DFT results

## GaN3Sc2 [I4/mmm, #139]
GGA-PBE results
unit cell volume (Z = 2): 132.8 Å³

## CoNa2O4Rb [I-42m, #121]
GGA-PBE results
cell volume V (16 atoms): 257.0 Å³

## Rh2Al3 [I4/mmm]
GGA-PBEsol results
unit-cell volume (10 atoms): 136.6 Å³

## CoGa2Gd [Cmmm, #65]
r²SCAN results
volume of the conventional unit cell: 291.8 Å³
number of atoms in the cell: 16
volume per atom: 18.24 Å³

## BLuPRu2 [Cmcm, #63]
SCAN+rVV10 results
cell volume: 287.4 Å³
number of atoms in the cell: 20

## MnFeC [P2/m]
r²SCAN results
conventional cell volume (6 atoms): 59.22 Å³
volume per atom: 9.870 Å³

## Pd8Te [I4/mmm, #139]
GGA-PBEsol results
unit-cell volume (Z = 2): 273.1 Å³
volume per atom: 15.17 Å³

## C2Co6GeZn [P4/mmm, #123]
DFT-LDA results
volume of the unit cell: 97.46 Å³
number of atoms in the cell: 10

## NiIn3 [Cmcm]
r²SCAN results
cell volume V: 320.3 Å³
number of formula units Z: 4
volume per atom: 20.02 Å³

## Cr5O8 [P-1, #2]
r²SCAN results
cell volume V (Z = 1): 125.8 Å³
volume per atom: 9.680 Å³

## La7Ni9 [Pm-3m]
r²SCAN results
unit-cell volume (16 atoms): 321.8 Å³
volume per atom: 20.11 Å³

## Cl6Fr2KSb [Fm-3m, #225]
HSEsol results
volume of the unit cell: 1390 Å³
number of formula units Z: 4

## Cl2TeTl4 [I-42d, #122]
r2SCAN+rVV10 results
cell volume: 884.0 Å³
number of atoms in the cell: 28
volume per atom: 31.57 Å³

## diopside (CaMgSi2O6) [C2/c]
r²SCAN results
volume of the conventional unit cell: 439.6 Å³
number of atoms in the cell: 40

## AlGa2In2P5 [R3m, #160]
GGA-PBEsol results
cell volume V (hexagonal axes): 667.2 Å³
number of formula units Z: 3
volume per atom: 22.24 Å³

## Cd2MgS3 [I-4m2, #119]
PET-MAD-S 1.6 (machine-learned potential) results
conventional cell volume (Z = 2): 293.1 Å³
volume per atom: 24.42 Å³

## A15 AuV3 [Pm-3n, #223]
PW91 results
conventional cell volume (Z = 2): 115.8 Å³

## CuGeSn [F-43m, #216]
AM05 results
unit cell volume: 231.2 Å³
number of formula units Z: 4
volume per atom: 19.27 Å³

## Ga2LaSi2 [P-3m1, #164]
GGA-PBEsol results
cell volume (5 atoms): 106.0 Å³
volume per atom: 21.19 Å³

## HGaO2 [Pnnm]
MACE-MPA-0 (machine-learned potential) results
unit cell volume: 63.85 Å³
number of formula units Z: 2

## Cs2Te [Fm-3m]
PET-MAD-S 1.6 (machine-learned potential) results
unit cell volume: 711.5 Å³
number of formula units Z: 4
volume per atom: 59.30 Å³

## AsCdSbSn [I2_12_12_1, #24]
HSE results
unit-cell volume (Z = 4): 503.1 Å³

## fluorite-type O2Sn
LAK results
cell volume V (Z = 4): 132.8 Å³

## Ac2MgO4 [I4/mmm, #139]
r²SCAN results
volume of the unit cell: 205.5 Å³
number of atoms in the cell: 14

## CZnZr2 [P6_3/mmc, #194]
GGA-PBEsol results
volume of the unit cell: 132.7 Å³
number of atoms in the cell: 8
volume per atom: 16.59 Å³

## SnTa2 [P6_3/mmc, #194]
DFT-LDA results
cell volume V (6 atoms): 108.4 Å³

## KRhS2 [R-3m, #166]
r²SCAN results
unit cell volume (hexagonal axes): 282.6 Å³
number of formula units Z: 3

## As2S5Sn2 [P-3m1, #164]
r²SCAN results
unit cell volume (9 atoms): 202.9 Å³

## Fr3IO3Te [P3, #143]
r2SCANh results
cell volume V: 317.1 Å³
number of formula units Z: 1

## BaCuPdSb2 [P4/nmm, #129]
r²SCAN results
unit cell volume: 241.8 Å³
number of formula units Z: 2
volume per atom: 24.18 Å³

## CuZn7O8 [Amm2]
GGA-PBEsol results
volume of the conventional unit cell (Z = 2): 374.5 Å³

## Gd3Na3Sb4Zn [Cmc2_1, #36]
PBE+U results
volume of the unit cell: 1258 Å³
number of atoms in the cell: 44